Computed values

Within DFT-HSE06, CaGa2Se2Te2 in Cccm ((001) in-plane biaxial strain of +2.4%) is found to have a longest Se bond length in the first coordination shell of 2.459 Å and a strain perpendicular to the (001) plane of -1.227 %. K3Sc3MoO8 in C2/m was studied in r2SCAN+U, where its VB1–VB2 splitting in the spin channel of the VBM equals 0.12 eV. Within r2SCAN+rVV10, C14N4Cl4F6 in P-1 is found to have a minimum carbon–fluorine bond distance d_min of 1.33 Å, a minimum carbon–nitrogen bond distance d_min of 1.33 Å, a first-neighbor distance r(C–C) of 1.38 Å and a minimum carbon–chlorine bond distance d_min of 1.70 Å. The V_Zn defect in zinc blende ZnS was studied in DFT-HSE06, where its spin magnetic moment in the 0 charge state equals 0 Bohr magnetons and its spin magnetic moment in the -2 charge state equals 0 Bohr magnetons. Within DFT-HSE06, ZnHgSn2O6 in R3 (on the lattice of ZnHgPb2O6) is found to have a calculated lowest direct bandgap of 1.378 eV. ZrCoNi in Imma was studied in DFT-r2SCAN, where its stiffness matrix element C11 equals 240 GPa, its stiffness matrix element C12 equals 113 GPa, its stiffness matrix element C13 equals 119 GPa, its stiffness matrix element C22 equals 303 GPa, its stiffness matrix element C23 equals 132 GPa and its stiffness matrix element C33 equals 225 GPa. NbPd2Pt3 in P21/m was studied in DFT-r2SCAN, where its stiffness matrix element C46 equals 1.1 GPa. InGaAs (In fraction 0.4375)/In0.25Ga0.75As0.5Sb0.5, strained to In0.5Al0.5As (001) was studied in HSE06 + SOC, where its conduction-band offset (In0.25Ga0.75As0.5Sb0.5 minus In0.4375Ga0.5625As) equals 0.344 eV, its valence-band offset (In0.4375Ga0.5625As minus In0.25Ga0.75As0.5Sb0.5) equals -0.457 eV, its calculated E_g(In0.4375Ga0.5625As) equals 0.645 eV and its calculated E_g(In0.25Ga0.75As0.5Sb0.5) equals 0.531 eV.